Calculated properties

Compound  Symmetry  Case  Theory  Result
SrPtO3  Cmcm  holes  HSE06 + spin-orbit coupling  thermoelectric power (TEP) at 900 K with doping of 1e+18 per cubic centimetre 839 uV/K; thermoelectric power (TEP) at 900 K with doping of 1e+19 per cubic centimetre 641 uV/K; thermoelectric power (TEP) at 900 K with doping of 1e+20 per cubic centimetre 442 uV/K; thermoelectric power (TEP) at 900 K with doping of 1e+21 per cubic centimetre 242 uV/K
Ag₂SrTe₂  P3̄m1  hole carriers  r2SCAN + spin-orbit coupling  thermoelectric power (TEP) at 600 K with doping of 1e+18 per cubic centimetre 531 uV/K; thermoelectric power (TEP) at 600 K with doping of 1e+19 per cubic centimetre 340 uV/K; thermoelectric power (TEP) at 600 K with doping of 1e+20 per cubic centimetre 178 uV/K; thermoelectric power (TEP) at 600 K with doping of 1e+21 per cubic centimetre 60 uV/K